[DD-RSH-CAM] C8H12Br2O4 [P21/c, No. 14], oxygen-site vacancy, site 4e at 0.12 0.07 0.11: transition level above valence band (+1/0) = 0.83 eV, transition level below conduction band (+1/0) = 7.41 eV, transition level above valence band (0/-1) = 6.41 eV, transition level below conduction band (0/-1) = 1.83 eV, transition level above valence band (-1/-2) = 7.53 eV, transition level below conduction band (-1/-2) = 0.71 eV
[r²SCAN] beta-Ga2O3 [C2/m], Li on Ga's site next to Li on Ga's site (remark: the host may rearrange around Li_Ga–Li_Ga(+2); the host may rearrange around Li_Ga–Li_Ga(+1)): transition level above valence band (+2/+1) = -0.01 eV
[r2SCAN with HSE06 band edges] K4 Na2 O15 Si6 [C2/c, No. 15], oxygen-site vacancy, site 8f at 0.14 0.11 0.62 (remark: further charges may be stable): transition level above valence band (+2/0) = 3.05 eV, transition level below conduction band (+2/0) = 2.94 eV
[HSE] Cs2LiAl3F12 [R-3m], F vacancy, site 18h at 0.14 0.86 0.93: transition level above valence band (+1/0) = 7.47 eV, transition level below conduction band (+1/0) = 2.15 eV, transition level above valence band (0/-1) = 8.25 eV, transition level below conduction band (0/-1) = 1.36 eV
[r2SCAN with HSE06 band edges] red ZnP2, oxygen incorporated on the phosphorus sublattice, site 8b at 0.01 0.02 0.37: transition level above valence band (+1/0) = 0.99 eV, transition level below conduction band (+1/0) = 1.16 eV, transition level above valence band (0/-1) = 1.31 eV, transition level below conduction band (0/-1) = 0.83 eV
[HSE] As2 Mg1 O8 Zn2 [P21/c, No. 14], lithium incorporated on the magnesium sublattice (remark: further charges may be stable): transition level above valence band (0/-1) = 0.80 eV, transition level below conduction band (0/-1) = 4.09 eV
[HSE] N2 O1 Si2 [Cmc21, No. 36], nitrogen-on-silicon antisite: transition level above valence band (-2/-3) = 4.52 eV, transition level below conduction band (-2/-3) = 2.07 eV
[r2SCAN+rVV10 with HSE06 band edges] Cs1 S2 Tm1 [R-3m, No. 166], barium incorporated on the cesium sublattice (remark: 4f levels left out): transition level above valence band (+1/0) = 2.95 eV, transition level below conduction band (+1/0) = 0.05 eV
[r2SCAN with HSE06 band edges] tetragonal scheelite BiVO4, native oxygen interstitial: transition level above valence band (+2/0) = 0.77 eV, transition level below conduction band (+2/0) = 2.52 eV, transition level above valence band (0/-2) = 1.58 eV, transition level below conduction band (0/-2) = 1.71 eV
[r2SCAN+rVV10 with HSE06 band edges] Cd2 Mg1 S1 Se2 [Cmc21, No. 36], nitrogen incorporated on the selenium sublattice (remark: further charges may be stable): transition level above valence band (0/-1) = 0.63 eV, transition level below conduction band (0/-1) = 1.84 eV
[r2SCAN with HSE06 band edges] In3GaO6 [Ia-3], Mg on In's site (remark: further charges may be stable): transition level above valence band (+1/-1) = 1.00 eV, transition level below conduction band (+1/-1) = 1.75 eV
[HSE] HgZn3Se4 [Pmn21], interstitial H (remark: further charges may be stable): transition level above valence band (+1/-1) = 1.64 eV, transition level below conduction band (+1/-1) = 0.06 eV
[HSE] Al2 Bi1 Sb1 [I-42d, No. 122], antimony-site vacancy (remark: further charges may be stable): transition level above valence band (+1/-1) = 0.48 eV, transition level below conduction band (+1/-1) = 0.78 eV, transition level above valence band (-1/-3) = 1.22 eV, transition level below conduction band (-1/-3) = 0.04 eV
[HSE] ordered Mg0.5Zn0.5Se [Pmc21, No. 26], hydrogen at an interstitial site: transition level above valence band (+1/-1) = 1.84 eV, transition level below conduction band (+1/-1) = 1.16 eV
[r²SCAN] 2H-WSe2, chlorine–vacancy complex (Cl_Se–V_W): transition level above valence band (0/-1) = 0.35 eV, transition level above valence band (-1/-2) = 0.83 eV
[r2SCAN with HSE06 band edges] scheelite-type YVO4 [I41/a], Cl on O's site (remark: further charges may be stable): transition level above valence band (+1/0) = 2.92 eV, transition level below conduction band (+1/0) = 1.47 eV